DFT results

HfSi4Ti (space group F222)
functional: GGA-PBE
cell volume V: 366.3 Å³
number of formula units Z: 4
volume per atom: 15.26 Å³

rock-salt rubidium chloride
functional: PET-OMat-S (machine-learned potential)
unit cell volume (8 atoms): 301.1 Å³
volume per atom: 37.64 Å³

B2In2PSb3 (space group P-4m2)
functional: GGA-PBEsol
conventional cell volume (8 atoms): 185.0 Å³

KNbO2 (space group P63/mmc)
functional: r²SCAN+rVV10
unit-cell volume: 100.0 Å³
number of atoms in the cell: 8

NiSb3Zr5 (space group P63/mcm)
functional: r2SCAN meta-GGA
unit cell volume: 371.7 Å³
number of formula units Z: 2

Ba2O6ReTi (space group P4/mmm)
functional: r²SCAN+U
unit-cell volume: 129.5 Å³
number of atoms in the cell: 10

indium metal (space group I4/mmm)
functional: DFT-LDA
unit cell volume: 49.87 Å³
number of atoms in the cell: 2

alpha-PbO2-type germanium oxide
functional: rigid-ion Morse (force field)
conventional cell volume: 112.2 Å³
number of atoms in the cell: 12
volume per atom: 9.348 Å³

Ge2HfO6 (space group P-31m)
functional: r²SCAN+rVV10
unit cell volume (Z = 1): 92.43 Å³
volume per atom: 10.27 Å³

cubic gallium(III) arsenide
functional: DFT-LDA
volume of the conventional unit cell: 176.7 Å³
number of formula units Z: 4

Fe4NaSb12 (space group Cm)
functional: r2SCAN meta-GGA
cell volume V: 822.5 Å³
number of formula units Z: 2

carborundum (space group P-6m2)
functional: r2SCAN meta-GGA
cell volume: 17.95 Å³
number of formula units Z: 1